Computed values

compound; space group; case; method; result
ErH3; P-3c1; electrons; HSE06; "Seebeck coefficient α for a doping density of 1e+18/cm³ at 900 K 8 μV/K; Seebeck coefficient α for a doping density of 1e+19/cm³ at 900 K -83 μV/K; Seebeck coefficient α for a doping density of 1e+20/cm³ at 900 K -138 μV/K"
Ba(NH3)(BH4)2; Pnma; electrons; r2SCAN+SOC; "Seebeck coefficient α for a doping density of 1e+18/cm³ at 900 K -760 μV/K; Seebeck coefficient α for a doping density of 1e+19/cm³ at 900 K -562 μV/K; Seebeck coefficient α for a doping density of 1e+20/cm³ at 900 K -363 μV/K; Seebeck coefficient α for a doping density of 1e+21/cm³ at 900 K -163 μV/K"